{"compound": "BaIrP", "space_group": "No. 198", "method": "BEEF-vdW", "density of states within about 0.4 eV of the Fermi level [states/eV per atom]": 0.313}
{"compound": "Ru2InGe", "space_group": "No. 123", "method": "r²SCAN", "elastic constant (C11) [GPa]": 350, "elastic constant (C12) [GPa]": 115, "elastic constant (C13) [GPa]": 141, "elastic constant (C33) [GPa]": 301, "elastic constant (C44) [GPa]": 52.3, "elastic constant (C66) [GPa]": 69.8}
{"compound": "CdY2Ag", "space_group": "No. 123", "system": "-2.4% biaxial strain parallel to (001)", "method": "HSE06", "computed band gap [eV]": 0.0}
{"compound": "Sr3AuN", "space_group": "Pm-3m", "method": "r2SCAN+rVV10", "mean Bader basin volume (Sr) [Å³]": 21.1, "mean Bader basin volume (Au) [Å³]": 51.4, "mean Bader basin volume (N) [Å³]": 20.5}